Simulation summary

HSE06 gives LaYTeSe (R3m, No. 160) a calculated E_gap with SO coupling of 0.00 eV.
r²SCAN predicts that HfNbSi (I4/mmm) has a calculated E_gap with SO coupling of 0.00 eV.
r²SCAN predicts that Ca3Au2Zn (Pnma) has a calculated E_gap with SO coupling of 0.00 eV.
r²SCAN gives RhPd6Pt12 (R-3, No. 148) a calculated E_gap with SO coupling of 0.00 eV.